Simulation summary

| crystal | symmetry | case | theory | remark | result | expt. |
|---|---|---|---|---|---|---|
| tetragonal PbSnTe2 | P4/mmm | mobile electrons | r²SCAN + spin-orbit coupling | The undoped crystal's own electrons and holes change the coefficient by 10 μV/K or more up to 10¹⁹ per cm³ at 300 K, up to 10¹⁹ at 600 K and up to 10²⁰ at 900 K, and the second set's often at heavier doping and lower temperature too. Those values, of which some even have their sign reversed, hang on the gap, and on giving electrons and holes the same relaxation time. r2SCAN usually makes a gap too narrow. HSE06 gives these bands a gap of 0.04 eV | peak relaxation-time-normalized power factor at 300 K 13 ×10¹⁰ W/(m K² s); peak relaxation-time-normalized power factor at 600 K 54 ×10¹⁰ W/(m K² s); peak relaxation-time-normalized power factor at 900 K 110 ×10¹⁰ W/(m K² s) | - |
| tetragonal Sr2Ir4Ga3Ge | P-4m2 | - | r2SCAN | - | R(450 nm) 56 %; R(550 nm) 59 %; R(633 nm) 59 %; R(650 nm) 58 % | - |
| film of hexagonal InN(10-10) on wurtzite-derived Mg2PN3(100) | - | - | r²SCAN+rVV10 | - | work of separation 1.50 J/m2; shortest film–substrate distance 2.05 Å; interfacial dipole energy 1.26 eV | - |
| tetragonal FeCoRh4Ga2 | P4/mmm | - | r2SCAN | - | ρλ along the worst axis 26.7 ×10⁻¹⁶ Ω m²; spin polarization of the current 91 % | - |
| VRe3Te8 | R-3m | on the lattice of VMn3Te8 | HSE06 | - | net magnetization 0.37 μB/atom | - |
| orthorhombic SrCaSi | Pnma | - | GW (G0W0 from r²SCAN) | - | calculated minimum direct band gap 1.02 eV; quasiparticle renormalization factor Z at the VBM 0.72; renormalisation factor Z at the conduction-band minimum 0.74; calculated band gap with SOC 1.00 eV; calculated minimum direct band gap with spin-orbit coupling 1.02 eV | - |
| Ag6GaAl | P4/mmm | neutral Ag-on-Al antisite, 32-atom cell, from the pure elements | SevenNet-0 (machine-learned potential) | - | ΔEf 0.28 eV | - |
| AlGa2P2Sb | Cm | - | LDA | - | min. optical phonon freq. at Γ (imag. as negative) 73.56 cm^-1 | - |
| orthorhombic YMnO2(BO3) | Pnna | - | r²SCAN+U | - | calculated bandgap 2.53 eV | - |
| orthorhombic Ca3In2As4 | Pnnm | vacancy on the arsenic sublattice, site 4g at 0.26 0.57 0 | r²SCAN+rVV10 with HSE06 band edges | - | no. of unpaired e⁻ (charge +1) 0.00; no. of unpaired e⁻ (charge 0) 1; no. of unpaired e⁻ (charge -1) 0.00 | - |
| anatase titanium dioxide | - | calcium on the titanium site | DD-RSH-CAM | - | trap level Et − Ev (2+/−) 1.50 eV; trap depth Ec − Et (2+/−) 3.14 eV; trap level Et − Ev (−/2−) 1.98 eV; trap depth Ec − Et (−/2−) 2.67 eV | - |
| monoclinic ordered W0.5Mo0.5GeSi | Cm | - | SCAN | - | D(E) averaged from about 0.2 eV below to about 0.2 eV above EF 0.103 states/eV per atom | - |
| rhombohedral Sb(0001) contact on cubic GaP(110) | - | - | r²SCAN+rVV10 with HSE06 band edges | this method failed a lab check: a barrier's change between two metals on one substrate | Schottky barrier Φn 1.25 eV; Schottky barrier Φp 0.964 eV | - |
| cubic La2Pt2O7 | Fd-3m | p-type transport | r²SCAN + spin-orbit coupling | The undoped crystal's own electrons and holes change the coefficient by 10 μV/K or more up to 10¹⁹ per cm³ at 900 K, and the second set's often at heavier doping and lower temperature too. Those values, of which some even have their sign reversed, hang on the gap, and on giving electrons and holes the same relaxation time. r2SCAN usually makes a gap too narrow. HSE06 gives these bands a gap of 2.43 eV; The holes are so heavy that they may hop rather than move in bands, which the calculation assumes | S (300 K, doping 1e+18 cm⁻³) 804 μV/K; S (300 K, doping 1e+19 cm⁻³) 605 μV/K; S (300 K, doping 1e+20 cm⁻³) 407 μV/K; S (300 K, doping 1e+21 cm⁻³) 211 μV/K | - |
| rhombohedral CdS (cadmium sulfide) | R3m | - | r²SCAN and r²SCAN+rVV10 | signs depend on the cell's orientation | ionic contribution to the electro-optic coefficient r33 -1.33 pm/V; ionic contribution to the electro-optic coefficient r13 0.66 pm/V; ionic contribution to the electro-optic coefficient r51 0.64 pm/V; ionic contribution to the electro-optic coefficient r22 0.46 pm/V | - |
| monoclinic C14H14CdN4S2 | P2_1/c | - | r²SCAN+rVV10 | - | ΔHf -0.05 eV per atom | - |
| orthorhombic GaAlNAs | Pmn2_1 | - | PET-OMAD-S (machine-learned potential) | - | B0 107 GPa | - |
| Bi6ZrO12 | R-3 | (01-12) surface, ending in Bi over 2 O | r2SCAN | - | direction-averaged surface stress (tensile positive) 0.4 N/m | - |
| cubic Sc3InO | Pm-3m | - | MACE-MPA-0 (machine-learned potential) | - | min. optical phonon freq. at Γ (imag. as negative) 126.0 cm^-1 | - |
| (0001)-oriented trigonal Fr2ThI6 surface | P-3m1 | 13.7 Å film | PBEsol | - | surface energy per unit area 0.04 J/m2 | - |
| tetragonal Ta5Mo | P4/mmm | - | HSE12+SOC | - | calculated bandgap 0.00 eV | - |
| In3BN3P | P3m1 | +2% biaxial strain in the (11-20) plane, other dimensions held | HSE06 | - | E(ε) − E(0) 11.41 meV per atom; mean in-plane stress (negative in compression) 6.202 GPa | - |
| trigonal CsNp(PO4)2 | P-3 | - | HSE06 | - | calculated bandgap 3.07 eV | - |
| tetragonal Sr2MgNi3Ge4 | P-4m2 | - | r2SCAN | - | 11 component of the elastic stiffness tensor in Voigt notation 147 GPa; 12 component of the elastic stiffness tensor in Voigt notation 40.3 GPa; 13 component of the elastic stiffness tensor in Voigt notation 61.7 GPa; 33 component of the elastic stiffness tensor in Voigt notation 131 GPa; 44 component of the elastic stiffness tensor in Voigt notation 54.5 GPa; 66 component of the elastic stiffness tensor in Voigt notation 34.8 GPa | - |
| orthorhombic Y3Pd5Si | Imma | - | r2SCAN | - | hyperbolic bandwidth 0.00 eV; average interband dielectric loss factor ε″ over the 800–2500 nm band 37 | - |
| P6/mmm NbAu2(10-10) on Pnma PbBr2(001) | - | - | r²SCAN+rVV10 | - | shortest film–substrate distance 2.61 Å; interfacial dipole energy 0.25 eV | - |
| CaLa2O4 | Fd-3m | - | r2SCAN | - | 11 component of the elastic stiffness tensor in Voigt notation 138 GPa; 12 component of the elastic stiffness tensor in Voigt notation 74.8 GPa; 44 component of the elastic stiffness tensor in Voigt notation 41.3 GPa | - |
| cubic hafnium tungstate | - | vacancy on the oxygen sublattice, site 4a at 0.48 0.48 0.48 | r²SCAN with HSE06 band edges | further charges may be stable | zero-phonon line (ZPL) for hole capture at q = +1 3.24 eV; reorganization energy for hole capture by the q = +1 defect 1.19 eV; mean phonon energy ħω for hole capture at q = +1 98 meV; lower bound on the electron–phonon coupling strength (Huang–Rhys S) for hole capture at defect charge +1 12.1; classical barrier for nonradiative hole capture in charge state +1 0.88 eV; PL peak position for radiative hole capture by the +1 charge state 2.05 eV | - |
| MnNi6Rh | P4/mmm | - | r2SCAN | - | N_3d(EF) of Mn in states/(eV·Mn atom) 0.22; N_3d(EF) of Ni in states/(eV·Ni atom) 0.89; N_4d(EF) of Rh in states/(eV·Rh atom) 1.39 | - |
| cubic ThPt5 | F-43m | - | r2SCAN | - | calculated bandgap 0.00 eV | ThPt5 (phase not stated): band gap 0 eV (a metal, no gap) |
| α-cadmium sulfate | Pmn2_1 | - | HSE06+D3 | - | ΔHf -1.49 eV per atom | formation enthalpy -935 kJ/mol (298 K) |
| orthorhombic KCuSc2S4 | Cmcm | - | r²SCAN + spin-orbit coupling | - | spin-splitting energy ΔE (VB) 0.00 meV; VB spin-splitting coefficient α 0.00 eV Å; CB spin splitting 0.00 meV; spin-splitting strength α in the conduction band 0.00 eV Å | - |